First-principles data

r2SCAN run on K₂Si₂O₅ in Cc finished: volume of the conventional unit cell (108 atoms) = 1655 Å³
MACE-MPA-0 (machine-learned potential) run on HfTi2Fe2OsAl6 in Cm finished: cell volume = 349.0 Å³, number of formula units Z = 2
PBEsol run on GaScN₂ in P3m1 finished: volume of the unit cell = 51.01 Å³, number of formula units Z = 1, volume per atom = 12.75 Å³
PBE run on MnLaSi₂ in Cmcm finished: unit cell volume (Z = 4) = 297.1 Å³
r2SCAN run on Y2NbRu3 in Cmmm finished: cell volume (Z = 4) = 437.8 Å³
r2SCAN0 run on tetragonal RbH₂PO₄ finished: cell volume V = 410.9 Å³, number of formula units Z = 4, volume per atom = 12.84 Å³
MACE-MPA-0 (machine-learned potential) run on Cu₄W in C2/m (remark: doubtful) finished: unit cell volume = 130.8 Å³, number of atoms in the cell = 10, volume per atom = 13.08 Å³
r2SCAN run on In₂Ni₂Sr in C2/m finished: unit cell volume (Z = 2) = 213.6 Å³, volume per atom = 21.36 Å³
r2SCAN run on Bi₂Ca₂O₇ in Imma finished: unit cell volume = 626.1 Å³, number of formula units Z = 4, volume per atom = 14.23 Å³
r2SCAN+rVV10 run on Sn₂Cs₂BrCl₅ in P2₁/c finished: unit-cell volume = 1362 Å³, number of formula units Z = 4
RPBE run on Au₂O₃ in Fdd2 finished: unit cell volume = 580.4 Å³, number of formula units Z = 8
SevenNet-l3i5 (machine-learned potential) run on Nb₂Ta₃C₅ in Cm finished: cell volume V = 234.1 Å³, number of formula units Z = 2
HSE06 run on MnNb₈ in I4/mmm finished: unit cell volume = 306.2 Å³, number of formula units Z = 2, volume per atom = 17.01 Å³
MACE-MPA-0 (machine-learned potential) run on Ni₃Ir₂CoSi₆ in P4mm finished: conventional cell volume (12 atoms) = 148.5 Å³
SevenNet-0 (machine-learned potential) run on VTi₃O₈ in Immm finished: volume of the conventional unit cell (Z = 2) = 254.7 Å³
HISS run on rock-salt InAs finished: volume of the conventional unit cell (Z = 4) = 180.1 Å³
PBE run on KBr in P6₃/mmc finished: unit-cell volume = 151.6 Å³, number of atoms in the cell = 4
MS-B86bl run on TaCsCl₆ in F4̄3m finished: volume of the conventional unit cell = 1407 Å³, number of formula units Z = 4, volume per atom = 43.96 Å³
PBEsol run on GeSO₃ in P2₁/m (remark: doubtful) finished: cell volume V = 147.2 Å³, number of atoms in the cell = 10
r2SCAN run on ZrHfS₃ in C2/m finished: cell volume V (Z = 4) = 402.3 Å³
r2SCAN run on Ir₆Cs₃Ge₅Si in Imm2 finished: cell volume V (Z = 2) = 746.7 Å³, volume per atom = 24.89 Å³
SevenNet-l3i5 (machine-learned potential) run on SnTi₂Sr₃O₉ in P4/mmm finished: conventional cell volume (Z = 1) = 192.1 Å³
r2SCAN run on YNi4CuSi3 in Cmcm finished: volume of the unit cell (Z = 4) = 489.6 Å³
PBEsol run on Sn₆PtFeSr₂ in Amm2 finished: volume of the conventional unit cell (20 atoms) = 496.5 Å³
PBE run on GaN in P63/mmc finished: cell volume = 39.87 Å³, number of atoms in the cell = 4
r2SCAN+SOC run on InCu₂Ba₂ in Immm finished: conventional cell volume = 281.9 Å³, number of atoms in the cell = 10, volume per atom = 28.19 Å³
r2SCAN run on InGaSbAs in Pmm2 finished: conventional cell volume = 114.8 Å³, number of formula units Z = 1, volume per atom = 28.71 Å³
HSE06 run on KSnSe2S in P-1 (remark: doubtful: it relaxed to a cell whose proportions differ from the given one's by over 8%) finished: unit-cell volume (10 atoms) = 320.8 Å³
r2SCAN run on Be₃CdTe₄ in R3m finished: cell volume V (hexagonal axes) = 612.6 Å³, number of atoms in the cell = 24
r2SCAN+rVV10 run on Fe₂K₃Te₄F in Imm2 finished: volume of the conventional unit cell = 597.4 Å³, number of formula units Z = 2, volume per atom = 29.87 Å³
r2SCAN run on TlCo₂Th₂ in Cmmm finished: unit cell volume = 216.4 Å³, number of atoms in the cell = 10
TPSS run on In₄Pt in Im3̄m finished: unit cell volume = 254.5 Å³, number of atoms in the cell = 10